| Crystal | Space group | System | Method | Average lattice thermal conductivity at 300 K (r2SCAN+rVV10) [W/m-K] | Lattice thermal conductivity along the least conductive direction at 300 K (BTE, r2SCAN) [W/m-K] | Lattice thermal conductivity anisotropy ratio κ_max/κ_min at 300 K (BTE, r2SCAN) | r2SCAN BTE mode-averaged phonon linewidth normalized by frequency at 300 K [%] | Relative coherence contribution to the lattice thermal conductivity at 300 K (BTE, r2SCAN) [%] |
|---|---|---|---|---|---|---|---|---|
| rhombohedral PbInSeI | R3m, No. 160 | temperature: 300 | Boltzmann equation in r²SCAN+rVV10 | 0.61 | 0.57 | 1.09 | 7.00 | 16.00 |
| trigonal W₂AsTe₄ | P-3m1, No. 164 | temperature: 300 | Boltzmann equation in r²SCAN+rVV10 | 20.0 | 0.96 | 30.82 | 0.34 | 0.28 |
| rhombohedral SnReO₃ | R-3, No. 148 | temperature: 300 | Boltzmann equation in r²SCAN+rVV10 | 10.3 | 3.24 | 4.27 | 0.80 | 1.00 |